formula	space group	system	theory	remark	result
C2CdSiTi4	P-6m2	-	MS1	-	E_form -0.7 eV atom⁻¹
ordered CaIrGa0.5Al0.5	C2/c	-	optB88-vdW	-	mean density of states in a window of roughly ±0.4 eV centred on EF 0.410 states/eV per atom
Ge3La2Mg3	C2/m	-	r²SCAN	-	average volume per atom 25 Å³/atom
KPaTe2	R-3m	-	r²SCAN+rVV10	-	⟨V_Bader⟩(K) 21.9 Å3; ⟨V_Bader⟩(Pa) 24.9 Å3; ⟨V_Bader⟩(Te) 47.0 Å3
ScZrGa6	P4/mmm	-	r²SCAN	-	g(EF) 0.29 per eV per atom
B4ErOs	Pbam	-	r²SCAN	-	E_form -0.7 eV atom⁻¹
CaCo2RhSi2	Imma	-	r²SCAN	-	main component Vzz of the EFG tensor at Ca 2.88 ×10²¹ V/m²; η of the EFG at Ca 0.02; Ca NQCC (absolute value) 2.84 MHz; position of the highest-frequency peak in the calcium NQR spectrum 0.609 MHz; main component Vzz of the EFG tensor at Co -2.23 ×10²¹ V/m²; η of the EFG at Co 0.99
Sr2Pd3Ga4Al	P-4m2	-	r²SCAN	-	average QTAIM charge of Sr 1.39 e; average QTAIM charge of Pd -1.00 e; average QTAIM charge of Ga -0.20 e; average QTAIM charge of Al 1.02 e
PtSiTi	Pnma	-	r²SCAN	-	average volume per atom 15 Å³/atom
Gd2GeO5	P21/c	at 300 K	r²SCAN	-	median MFP of heat-carrying phonons 15 nm; median phonon group velocity (heat-carrying modes) 2.6 km s⁻¹; τ_median of heat-conducting phonons 5.7 ps
CeGd2O7Ta	Cmcm	-	r²SCAN+U	-	average volume per atom 14 Å³/atom
TbMg (110)/cubic boron nitride (110) Schottky contact	-	-	r²SCAN+rVV10 with HSE06 band edges	this method failed a lab check: a barrier's change between two metals on one substrate; 4f levels left out	n-type Schottky barrier 2.49 eV; p-type Schottky barrier 3.31 eV
Ba2Ca3Mg2(001)	Cmmm	outermost layer half a layer of CaMg2, subsurface Ba2Ca2	r²SCAN	-	surface energy σ 0.5 J m-2
C19H13N	P-1	-	r²SCAN+rVV10	-	electron band mass 3.20 m0
Ba2CuGa4Ge3	P-4m2	-	r²SCAN	-	ρλ figure of merit along the worst transport axis 97.2 ×10⁻¹⁶ Ω m²
Ge2Na2Se6Zn	I4/mcm	at 300 K	r²SCAN+rVV10	-	κL ∥ a (within one 100 nm grain) 0.59 W/(m·K); intragranular κ_lat along the b axis (grain size 100 nm) 0.59 W/(m·K); lattice thermal conductivity κL of an individual 100 nm crystallite along the c axis 1.4 W/(m·K)